formula & symmetry & method & remark & formation energy [eV/atom] & measured \\
\hline
Sc3Ni8Bi & #156 & r2SCAN & - & -0.34 & - \\
CaSiO3 & C2/m & r2SCAN & - & -3.24 & CaSiO3 (phase not stated): formation enthalpy -1634.9 kJ/mol (single crystal, 298 K) \\
Sr2SnAs2 & #71 & PET-OMAD-S (machine-learned potential) & - & -0.87 & - \\
Ti4C3O & #166 & HSE06 & - & -1.46 & - \\
Cs4MgCdGe2 & C2/m & PBEsol & - & -0.12 & - \\
KLa5S8 & #82 & r2SCAN & - & -2.42 & - \\
HfSnF6 & #225 & r2SCAN & - & -3.38 & - \\
chloroform (CHCl3) & #62 & r²SCAN+rVV10 & - & -0.35 & - \\
Mg5Rh6Sn & #65 & rev-vdW-DF2 & doubtful: it includes the strain energy of another functional's geometry & -0.40 & - \\
Y2Zn3 & #43 & r2SCAN & - & -0.35 & - \\
BaB2 & P63/mmc & r2SCAN & - & -0.25 & - \\
Li4Ba2Ca2SbAs3 & #8 & MACE-MPA-0 (machine-learned potential) & - & -0.99 & - \\
LaTiGaGe2 & #119 & PBEsol & - & -0.64 & - \\
In4NP2Sb & #6 & HSE06 & doubtful: it includes the strain energy of another functional's geometry & 0.00 & - \\
YV2Ru3 & #123 & MACE-MPA-0 (machine-learned potential) & - & -0.27 & - \\
TiTaGe2As2 & #99 & r2SCAN & - & -0.50 & - \\
monocalcium phosphate (CaH4P2O8) & #2 & r2SCAN & - & -2.08 & formation enthalpy -744.4 kcal/mol (298 K) \\
MgTi3N4 & Cmmm & r2SCAN & - & -1.75 & - \\
RbZnInCl6 & #149 & SevenNet-0 (machine-learned potential) & - & -1.41 & - \\
V12Al3Sn & Fm-3 & OFR2 & doubtful: it includes the strain energy of another functional's geometry & -0.14 & - \\
La2SeO5 & Aem2 & r²SCAN+D3(BJ) & - & -2.78 & - \\
Ca2Co3Pb & #166 & BEEF-vdW & doubtful: it includes the strain energy of another functional's geometry & 0.16 & - \\
YHfSbO6 & P-31c & r2SCAN & - & -2.95 & - \\
PbHBrF2 & #11 & r2SCAN & - & -1.76 & - \\
Al2TiBr8 & Pnnm & r²SCAN+U+rVV10 & - & -1.31 & - \\
MoCu3 & #2 & r2SCAN & - & 0.05 & - \\
CuBSe2 & P21/c & HSE06+D3 & - & -0.08 & - \\
Au2InCuSb2 & #160 & rev-vdW-DF2 & doubtful: it includes the strain energy of another functional's geometry & 0.08 & - \\
Na2Ga2GeS6 & Fdd2 & PBEsol & - & -0.82 & - \\
AgSb2TeSe3 & #166 & r²SCAN+rVV10 & - & -0.15 & - \\
Cu3Ir4Ge2 & P-3m1 & r2SCAN & - & -0.04 & - \\
iodine pentoxide (I2O5) & #14 & r²SCAN+rVV10 & - & -0.29 & formation enthalpy -158.1 kJ/mol (298 K) \\